DFT results

We ran r2SCAN on GeTe2 (space group No. 15) and found that its min. internuclear distance is 2.605 Å.